Simulation summary

* HgBa2S3 [Pnma, no. 62]: hybrid DFT (HSE06) NMOS DIBL 59 mV/V, longitudinal electron mobility μn in the channel 78.0 cm²/(V s), Fröhlich scattering rate of electrons in the channel 99.3 per ps, sub-threshold swing S of the n-type device 71 mV per decade